Computed values

Task: estimate the DFT-r2SCAN result for AlPd₂Y₂ (Immm, #71).
Answer: width of hyperbolic range 0.00 eV and mean interband ε2 from 800 to 2500 nm 35

Task: estimate the r²SCAN+rVV10 shifted to the HSE06 gap result for C20H38N2O8 (P-1).
Answer: refractive index at 589 nm (at 42° from c) 1.57, refractive index at 589 nm (at 21° from a) 1.61 and refractive index at 589 nm (at 19° from b) 1.65

Task: estimate the r²SCAN+rVV10 result for In2S3 (Cmc21) (at 600 K).
Answer: frequency below which heat is carried in 100 nm grains (50%) 43 cm-1 and frequency below which heat is carried in 100 nm grains (90%) 98 cm-1

Task: estimate the DFT-HSE06 result for F migration by the interstitial mechanism in SiGe (ordered zinc-blende, charge -1) (remark: not checked against measurements).
Answer: migration barrier (in all three dimensions) 0.93 eV

Q: What does DFT-r2SCAN give for Zr2Pd9Au (P4/mmm)?
A: The colour CIELAB (L*) is 84, the colour CIELAB (a*) is -5, the colour CIELAB (b*) is 3 and the colour CIELAB (C*) is 6.

Q: What does DFT-r2SCAN give for As₄Pd₃Sr₂Zr (P-4m2, #115)?
A: The shear modulus is 30.5 GPa, the Young's modulus is 81.8 GPa, the Poisson ratio is 0.34, the density is 6.99 g/cm³, the hydrostatic bulk modulus is 86.1 GPa and the universal anisotropy index is 0.07.

Task: estimate the TASK result for BrCdNSr (R-3m, #166).
Answer: hole mass (harmonic mean over directions) 0.983 m_e

Task: estimate the DFT-r2SCAN result for the (100) surface of WMo3 (P4/mmm) (ending in half a plane of Mo over WMo).
Answer: outer atoms move out from slab middle (Mo) -0.23 Å